Computed values

Compound & Space group & Theory & Effective mass of electrons [m_0] & experiment \\
\hline
orthorhombic Sb2Se3 & Pnma & r²SCAN+rVV10 & 0.40 & electron mass = 2.2 m_e \\